Calculated properties

compound, space group, case, functional, result
Pd₈AgSi₂, "Immm, #71", -, DFT-r2SCAN, unscreened plasma energy of free electrons 4.34 eV; plasmonic quality −ε1/ε2 at 633 nm 0.49; sunlight absorbed by an opaque piece 34 %; daylight through a 10 nm film 25 %; width of hyperbolic range 0.00 eV; mean interband ε2 from 800 to 2500 nm 46
CrFe₁₄Ge, "Cmmm, #65", -, DFT-r2SCAN, quadrupole coupling size (Ge) 5.92 MHz; highest NQR line (Ge) 0.970 MHz
LaIn(AsO₄)₂, "I4̄, #82", absolute temperature 600 K, DFT-r2SCAN, lattice thermal conductivity 1.3 W/(m K); isotopically pure lattice thermal conductivity 1.3 W/(m K); lattice thermal conductivity in 100 nm grains 1.2 W/(m K); lattice thermal diffusivity 0.41 mm²/s; isochoric heat capacity 3.12 MJ/(m³ K); heat capacity weighted anharmonic linewidth percent of frequency 6.1
TiV₂N, "P4/nmm, #129", -, DFT-r2SCAN, volume 11.6 Å³ per atom